First-principles data

- ZrTiO4 (space group P2/c): DFT (PBEsol) volume of the conventional unit cell (12 atoms) 153.3 Å³, volume per atom 12.78 Å³
- MgSe (space group Cmc21): DFT (PBE) volume of the conventional unit cell (Z = 4) 215.1 Å³, volume per atom 26.88 Å³
- Cs2PaUS6 (space group Fm-3m): r2SCAN+rVV10 volume of the conventional unit cell 1154 Å³, number of formula units Z 4
- LaZn2Si2 (space group I4/mmm): DFT (PBEsol) volume of the conventional unit cell 180.7 Å³, number of formula units Z 2